{"formula": "Nb4FeBi2", "sg": "I4/mcm, no. 140", "xc": "r2SCAN meta-GGA", "largest spin moment within a sphere [μB]": 2.45}
{"formula": "Pa2U2Se7", "sg": "Imm2, no. 44", "xc": "r2SCAN meta-GGA", "largest spin moment within a sphere [μB]": 2.55}
{"formula": "BaCrRuP2", "sg": "I-4m2", "xc": "r2SCAN meta-GGA", "largest spin moment within a sphere [μB]": 2.55}
{"formula": "ScFe4Zn8", "sg": "I4/mmm", "xc": "r2SCAN meta-GGA", "largest spin moment within a sphere [μB]": 2.63, "mean spin splitting in the top 1 eV of filled states [eV]": 0.095, "mean spin splitting in the bottom 1 eV of empty states [eV]": 0.092, "largest spin polarisation of a current [%]": 8, "best other order less best altermagnet [meV per magnetic atom]": 12}
{"formula": "GdSeBr", "sg": "Pmmn, no. 59", "xc": "r2SCAN+rVV10", "largest spin moment within a sphere [μB]": 6.98}
{"formula": "C2H7FeO8P", "sg": "P21/c, no. 14", "xc": "r2SCAN+U+rVV10", "largest spin moment within a sphere [μB]": 3.48, "mean spin splitting in the top 1 eV of filled states [eV]": 0.000, "mean spin splitting in the bottom 1 eV of empty states [eV]": 0.004, "best other order less best altermagnet [meV per magnetic atom]": 0.0}
{"formula": "CrPd6Sb", "sg": "P4/mmm, no. 123", "xc": "r2SCAN meta-GGA", "largest spin moment within a sphere [μB]": 3.47}
{"formula": "UPtSn", "sg": "P-62m", "xc": "r2SCAN meta-GGA", "largest spin moment within a sphere [μB]": 2.52}
{"formula": "LiFeI4", "sg": "P-42c, no. 112", "xc": "r2SCAN+U+rVV10", "largest spin moment within a sphere [μB]": 3.84, "mean spin splitting in the top 1 eV of filled states [eV]": 0.046, "mean spin splitting in the bottom 1 eV of empty states [eV]": 0.012, "best other order less best altermagnet [meV per magnetic atom]": 0.8}
{"formula": "BaInF6", "sg": "P2/c, no. 13", "xc": "r2SCAN meta-GGA", "largest spin moment within a sphere [μB]": 0.46}
{"formula": "Np2H2SeS", "sg": "P-3m1", "xc": "r2SCAN meta-GGA", "largest spin moment within a sphere [μB]": 3.28}
{"formula": "Ti2VPd", "sg": "P42/mmc, no. 131", "xc": "r2SCAN meta-GGA", "largest spin moment within a sphere [μB]": 1.34}
{"formula": "CoRh12Ir3", "sg": "P4/mmm, no. 123", "xc": "r2SCAN meta-GGA", "largest spin moment within a sphere [μB]": 2.19}
{"formula": "MgFeSi2O6", "sg": "C2/c, no. 15", "xc": "r2SCAN+U", "largest spin moment within a sphere [μB]": 3.46}
{"formula": "Sc3CoAu", "sg": "Fmmm, no. 69", "xc": "r2SCAN meta-GGA", "largest spin moment within a sphere [μB]": 0.57}
{"formula": "NaMnF3", "sg": "R3c, no. 161", "xc": "r2SCAN+U", "largest spin moment within a sphere [μB]": 4.24, "mean spin splitting in the top 1 eV of filled states [eV]": 0.005, "mean spin splitting in the bottom 1 eV of empty states [eV]": 0.006, "best other order less best altermagnet [meV per magnetic atom]": 7.0}
{"formula": "Rb4Fe2S5", "sg": "P-1, no. 2", "xc": "r2SCAN+rVV10", "largest spin moment within a sphere [μB]": 3.44}
{"formula": "CuMgSi2O6", "sg": "C2/c, no. 15", "xc": "r2SCAN+U", "largest spin moment within a sphere [μB]": 0.76}
{"formula": "Mn3Cr2Sn(PO4)6", "sg": "P1, no. 1", "xc": "r2SCAN+U", "largest spin moment within a sphere [μB]": 4.03}
{"formula": "LiCa3FeO6", "sg": "R-3c, no. 167", "xc": "r2SCAN+U", "largest spin moment within a sphere [μB]": 2.67, "mean spin splitting in the top 1 eV of filled states [eV]": 0.015, "mean spin splitting in the bottom 1 eV of empty states [eV]": 0.008, "best other order less best altermagnet [meV per magnetic atom]": 3.2}
{"formula": "Mn4Pd7Au", "sg": "P-1, no. 2", "xc": "r2SCAN meta-GGA", "largest spin moment within a sphere [μB]": 4.15}
{"formula": "Mg2FeV3O11", "sg": "P-1, no. 2", "xc": "r2SCAN+U", "largest spin moment within a sphere [μB]": 3.99}
{"formula": "GdScGeH", "sg": "I4/mmm, no. 139", "xc": "r2SCAN meta-GGA", "largest spin moment within a sphere [μB]": 6.93}
{"formula": "V2MnGa2", "sg": "C2/m", "xc": "r2SCAN meta-GGA", "largest spin moment within a sphere [μB]": 2.98}